{"formula": "La2Zr2O7", "sg": "C2/m", "case": "holes", "xc": "r²SCAN with spin–orbit coupling", "thermopower S with 1e+18 carriers/cm³ at 900 K [uV/K]": 824, "thermopower S with 1e+19 carriers/cm³ at 900 K [uV/K]": 625, "thermopower S with 1e+20 carriers/cm³ at 900 K [uV/K]": 427, "thermopower S with 1e+21 carriers/cm³ at 900 K [uV/K]": 231}
{"formula": "TiNb2Te2Se4", "sg": "No. 8", "xc": "r²SCAN+rVV10", "nearest-neighbour Nb–Se distance [Å]": 2.62, "nearest-neighbour Ti–Te distance [Å]": 2.72}
{"formula": "CeCuHf2N4", "sg": "No. 63", "case": "(001) biaxial strain, ε = +0.8%", "xc": "DFT-r2SCAN", "magnetization M [μ_B/atom]": 0.09}
{"formula": "GdCuO2", "sg": "R-3m", "case": "at 600 K", "xc": "DFT-r2SCAN", "cutoff frequency for 50% of the phonon heat transport [cm-1]": 45, "cutoff frequency for 90% of the phonon heat transport [cm-1]": 122}
{"formula": "SrLaPd", "sg": "No. 63", "xc": "r²SCAN+rVV10", "rigidity modulus [GPa]": 11.6, "tensile modulus [GPa]": 30.8, "Poisson ratio (ν)": 0.33, "volumetric mass density [g cm⁻³]": 5.34, "bulk modulus [GPa]": 28.8, "universal anisotropy": 0.96}
{"formula": "Ba8Sr8HfTi15O48", "sg": "No. 44", "xc": "r²SCANh", "atomic volume [Å³/atom]": 12.5}
{"formula": "LaSc2InN4", "sg": "No. 47", "xc": "PET-OMat-S (machine-learned potential)", "atomic volume [Å³/atom]": 13.8}
{"formula": "Ag2InSe2S", "sg": "No. 9", "xc": "r²SCAN+rVV10", "N(E_F) [per eV per atom]": 0.53}